According to r2SCAN meta-GGA, Fr4CaMg3F12 [R-3m, no. 166] has a m*_DOS (electrons) of 0.39 m₀, an effective conduction band density of states (300 K) of 6.2e+18 per cm³, an energy separation to the next conduction band of 1.63 eV, a valence-band hole effective mass of 7.0 m₀, a hole density-of-states effective mass of 17 m₀ and a 300 K effective density of valence-band states N_V of 1.8e+21 per cm³.
At the r2SCAN meta-GGA level, Zn2(AsO4)(OH) [P-1] shows a m*_DOS (electrons) of 0.36 m₀, an effective conduction band density of states (300 K) of 5.5e+18 per cm³, an energy separation to the next conduction band of 3.37 eV, a valence-band hole effective mass of 3.5 m₀, a hole density-of-states effective mass of 6.7 m₀ and a 300 K effective density of valence-band states N_V of 4.3e+20 per cm³.
At the r2SCAN meta-GGA level, Li2U3O7(PO4)2 [I41/amd, no. 141] shows a m*_DOS (electrons) of 38 m₀, an effective conduction band density of states (300 K) of 5.9e+21 per cm³, an energy separation to the next conduction band of 0.00 eV, a valence-band hole effective mass of 17 m₀, a hole density-of-states effective mass of 17 m₀ and a 300 K effective density of valence-band states N_V of 1.7e+21 per cm³.
According to r2SCAN meta-GGA, MgGaF5 [C2221, no. 20] has a m*_DOS (electrons) of 0.57 m₀, an effective conduction band density of states (300 K) of 1.1e+19 per cm³, an energy separation to the next conduction band of 2.78 eV, a valence-band hole effective mass of 14 m₀, a hole density-of-states effective mass of 18 m₀ and a 300 K effective density of valence-band states N_V of 1.8e+21 per cm³.